Calculated properties

schafarzikite-type CoO4Sb2 was studied in PBE (remark: other calculations of this phase find no net moment), where its total spin moment equals 3.00 μB/formula unit. Within r2SCAN, Y2CuSi3 (space group P-6m2) is found to have a total spin moment of 0.00 μB/formula unit. Within r²SCAN+rVV10, tetragonal BeGe2N4Zn (space group I-4, no. 82) is found to have a total spin moment of 0.00 μB/formula unit. Within r²SCAN+D3, rhombohedral Cl5OSb (space group R3, no. 146) is found to have a total spin moment of 0.00 μB/formula unit. NaCrTiS4 (space group Cm) was studied in HLE17 (remark: other calculations of this phase find no net moment), where its total spin moment equals 3.00 μB/formula unit. MnCo2Ga3 (space group P4/mmm) was studied in PBEsol+SOC (remark: other calculations of this phase find no net moment), where its total spin moment equals 2.51 μB/formula unit. Within r2SCAN, NiAs-type PtSn (space group P63/mmc, no. 194) is found to have a total spin moment of 0.00 μB/formula unit. tetragonal Mg2RuPt9 intermetallic (space group P4/mmm, no. 123) was studied in r2SCAN, where its total spin moment equals 0.00 μB/formula unit. monoclinic Ta5W5Mo2 intermetallic (space group C2/m, no. 12) was studied in r2SCAN, where its total spin moment equals 0.00 μB/formula unit. Within r²SCAN+rVV10, orthorhombic TiFePt2 intermetallic (space group Fmmm, no. 69) (remark: another spin order may be lower) is found to have a total spin moment of 2.68 μB/formula unit. rhombohedral GeInTe (space group R-3m, no. 166) was studied in r²SCAN+rVV10, where its total spin moment equals 0.00 μB/formula unit. Within PBEsol, RbPaSe3 (space group Pm-3m) is found to have a total spin moment of 0.00 μB/formula unit. rhombohedral platinum nickel fluoride PtNiF2 (space group R-3m, no. 166) was studied in PBEsol, where its total spin moment equals 2.01 μB/formula unit. rhombohedral CaCdFeO6Ta (space group R3, no. 146) was studied in r²SCAN+U, where its total spin moment equals 0.00 μB/formula unit. Within r²SCAN+U, rhombohedral magnesium manganese oxide Mg2Mn3O8 (space group R3m, no. 160) is found to have a total spin moment of 9.00 μB/formula unit. tetragonal Fe7Mn3PdNi3 intermetallic (space group P4mm, no. 99) was studied in PBEsol (remark: doubtful; another spin order may be lower), where its total spin moment equals 11.80 μB/formula unit. orthorhombic dicobalt germanide (space group Pnma, no. 62) was studied in r2SCAN (remark: the magnetic order is undecided), where its total spin moment equals 1.7 μB/formula unit. cubic Co12Pt3In intermetallic (space group Im-3m, no. 229) was studied in r2SCAN, where its total spin moment equals 23.49 μB/formula unit. ramsdellite manganese(IV) oxide (space group Pnma, no. 62) was studied in r2SCAN, where its total spin moment equals 0.00 μB/formula unit. trigonal hafnium zirconium nitride Hf5ZrN6 (space group P-3m1, no. 164) was studied in r2SCAN, where its total spin moment equals 0.00 μB/formula unit. 1T-CCl2Gd2 was studied in r²SCAN+SOC (remark: other calculations of this phase find no net moment), where its total spin moment equals 13.95 μB/formula unit. Within r²SCAN+rVV10, monoclinic GeSc2Te4 (space group C2/m, no. 12) is found to have a total spin moment of 0.00 μB/formula unit. monoclinic lead platinum bromide PbPtBr6 (space group C2/c, no. 15) was studied in r²SCAN+rVV10, where its total spin moment equals 0.00 μB/formula unit. trigonal BaCa2CuO8Si2 (space group P-3m1, no. 164) was studied in PBEsol (remark: another spin order may be lower), where its total spin moment equals 1.00 μB/formula unit.